Calculated properties

Q: What does HSE06+D3 give for wurtzite-derived orthorhombic zinc tin nitride (space group Pna2₁)?
A: The unit cell volume is 209.8 Å³ and the number of formula units Z is 4.

Q: What does optB88-vdW give for In2GaSe4 (space group P3m1)?
A: The unit cell volume is 204.9 Å³ and the number of atoms in the cell is 7.

Q: What does MS-PBEl give for cubic cesium lead trifluoride (space group Pm-3m)?
A: The unit cell volume is 118.6 Å³, the number of atoms in the cell is 5 and the volume per atom is 23.71 Å³.

Q: What does PET-OMAD-S (machine-learned potential) give for HfTi2Ru3 (space group P4/mmm)?
A: The unit cell volume (Z = 1) is 89.53 Å³ and the volume per atom is 14.92 Å³.

Task: estimate the PBE result for hcp cobalt (space group P6₃/mmc).
Answer: unit cell volume 21.67 Å³ and number of atoms in the cell 2

Task: estimate the PET-OMAD-S (machine-learned potential) result for Mg₆Pd₅Sn (space group Immm) (remark: doubtful: it relaxed to a cell whose proportions differ from the given one's by over 8%).
Answer: unit cell volume (24 atoms) 396.5 Å³

Task: estimate the PET-OMAD-S+D3(BJ) (machine-learned potential) result for S₃Se₃Sn₂Zr (space group P3m1).
Answer: unit cell volume (Z = 1) 199.8 Å³

Q: What does r²SCAN+rVV10 give for Ba₂P₂PoS₅ (space group P1)?
A: The unit cell volume (20 atoms) is 561.6 Å³ and the volume per atom is 28.08 Å³.

Task: estimate the HSE06 result for AlPO₄ (aluminium phosphate) (space group I-4).
Answer: unit cell volume 190.1 Å³ and number of atoms in the cell 12

Task: estimate the LDA result for Cd₄Mg₂SSeTe₄ (space group Cm).
Answer: unit cell volume (Z = 2) 729.4 Å³

Q: What does PET-MAD-S 1.6 (machine-learned potential) give for Au₃Ba₂Si (space group Pmm2)?
A: The unit cell volume is 167.1 Å³ and the number of atoms in the cell is 6.

Task: estimate the r²SCAN+rVV10 result for CoSn (space group C2/m).
Answer: unit cell volume 254.3 Å³ and number of formula units Z 8

Q: What does r²SCAN give for Cu₅Ge (space group P2/m)?
A: The unit cell volume is 72.24 Å³ and the number of atoms in the cell is 6.

Q: What does vdW-DF-cx give for stephanite (Ag₅S₄Sb)?
A: The unit cell volume (Z = 4) is 798.4 Å³.

Q: What does r²SCAN+rVV10 give for Cd₇Hg₂₄MnSe₃₂ (space group Cm)?
A: The unit cell volume (Z = 2) is 3679 Å³ and the volume per atom is 28.74 Å³.

Q: What does LDA give for 6H-zinc sulphide?
A: The unit cell volume (12 atoms) is 221.8 Å³.